Simulation summary

Ti9N10 in Cmmm by DFT (r2SCAN) => unit cell volume (38 atoms) 372.4 Å³
ordered Cd₀.₂₅Hg₀.₇₅Te in P4̄m2 by r2SCAN+D3(BJ)-ATM => unit-cell volume (8 atoms) 279.8 Å³
ordered In₀.₇₅Al₀.₂₅As in P4̄3m by HSE06+D3 => volume of the unit cell 207.0 Å³, number of atoms in the cell 8, volume per atom 25.88 Å³
Sb2OS2 in P4/nmm by r2SCAN+D3(BJ) => volume of the conventional unit cell (Z = 2) 196.6 Å³, volume per atom 19.66 Å³
Y₅PdIn₄ in P4/mmm by DFT (PBEsol) => unit cell volume (10 atoms) 245.7 Å³
IrNiCuAl₃ in P4mm by DFT (LDA) => volume of the conventional unit cell 73.64 Å³, number of atoms in the cell 6
zinc-blende InP in F-43m by PET-OMat-S (machine-learned potential) => cell volume (Z = 4) 211.6 Å³, volume per atom 26.45 Å³
NbVS₄Br₄ in C2 by r2SCAN+rVV10 => unit cell volume 471.0 Å³, number of formula units Z 2, volume per atom 23.55 Å³